Computed values

* CuAu-ordered GaAlN2 (space group P-4m2, No. 115): PET-OMat-S (machine-learned potential) unit cell volume 44.76 Å³, number of atoms in the cell 4
* Sr4Cd3Si5 (space group P63/mmc, No. 194): r²SCAN unit cell volume 617.3 Å³, number of formula units Z 2
* Ru3Ga (space group Fm-3m, No. 225): r²SCAN unit cell volume (16 atoms) 223.9 Å³, volume per atom 13.99 Å³
* HfTiTl4Al6 (space group I-42m, No. 121): r2SCAN+D3(BJ)-ATM unit cell volume 488.8 Å³, number of formula units Z 2
* KAgZn3O4 (space group Cm, No. 8): PBEsol unit cell volume (18 atoms) 239.6 Å³
* bismuth orthoniobate (BiNbO4) (space group P2/c, No. 13): HSE06 unit cell volume (12 atoms) 157.8 Å³
* MgHf2TiN4 (space group P3121): r²SCAN unit cell volume 258.0 Å³, number of formula units Z 3
* In2SiO3 (space group Pnma): r²SCAN unit cell volume 455.0 Å³, number of atoms in the cell 24, volume per atom 18.96 Å³
* In2Te (space group P-3m1, No. 164): r²SCAN unit cell volume 93.45 Å³, number of atoms in the cell 3, volume per atom 31.15 Å³
* WNi3 (space group I4/mmm): r2SCAN+rVV10 unit cell volume 91.88 Å³, number of formula units Z 2
* praseodymium monoarsenide (PrAs) (space group Fm-3m, No. 225): MS2 unit cell volume 219.4 Å³, number of atoms in the cell 8
* In2GaAl2As5 (space group R3m, No. 160): CHGNet 0.3.0 (machine-learned potential) unit cell volume (hexagonal axes) 774.5 Å³, number of formula units Z 3, volume per atom 25.82 Å³
* Li7AlSi (space group P3m1): PBE unit cell volume (Z = 1) 142.2 Å³, volume per atom 15.80 Å³
* Hf4CoNi3Ge4 (space group I-42m, No. 121): PBEsol unit cell volume (24 atoms) 360.8 Å³
* Co2Mn (space group I4/mcm, No. 140): PET-OMat-S (machine-learned potential) unit cell volume (Z = 4) 133.7 Å³
* Ba3Fe2TeO9 (space group P63mc, No. 186): r2SCAN+U unit cell volume 413.1 Å³, number of formula units Z 2
* Ba3Ga4O9 (space group P-1, No. 2): r²SCAN unit cell volume (32 atoms) 536.0 Å³
* nickelous oxide (NiO) (space group R-3m, No. 166): PBE+U unit cell volume (hexagonal axes, Z = 3) 57.36 Å³
* titanium monoarsenide (TiAs) (space group P213, No. 198): r²SCAN unit cell volume 127.9 Å³, number of atoms in the cell 8
* W3VTe8 (space group P-6m2, No. 187): rev-vdW-DF2 unit cell volume 309.3 Å³, number of formula units Z 1, volume per atom 25.77 Å³
* bixbyite-type dithulium trisulfide: B3LYP unit cell volume 2024 Å³, number of formula units Z 16
* Ti3TeS5 (space group P3m1): r2SCAN+rVV10 unit cell volume 185.0 Å³, number of atoms in the cell 9
* C8H9NOS (space group P-1, No. 2): HSE06+D3 unit cell volume (40 atoms) 400.5 Å³
* Hf2NbC3 (space group P-3m1, No. 164): r²SCAN unit cell volume 72.24 Å³, number of atoms in the cell 6, volume per atom 12.04 Å³
* MgAgZn2 (space group P4/mmm, No. 123): HISS unit cell volume (4 atoms) 66.81 Å³
* PdBi2 (space group Fm-3m): PBEsol unit cell volume 307.0 Å³, number of atoms in the cell 12, volume per atom 25.58 Å³
* ErPt2 (space group Fd-3m): PBE unit cell volume 449.0 Å³, number of atoms in the cell 24
* CrF3 (space group P4/mbm): r2SCAN+U unit cell volume (8 atoms) 104.9 Å³, volume per atom 13.11 Å³
* KB2PO6 (space group P-1, No. 2): PBEsol unit cell volume 106.6 Å³, number of atoms in the cell 10
* CdMnOF2 (space group Cmcm): r2SCAN+U unit cell volume (20 atoms) 246.6 Å³
* InGa6As5Sb2 (space group Imm2, No. 44): PET-OMat-S (machine-learned potential) unit cell volume 737.4 Å³, number of formula units Z 2
* MgNi5Te6 (space group P-31m, No. 162): PBEsol unit cell volume 226.2 Å³, number of atoms in the cell 12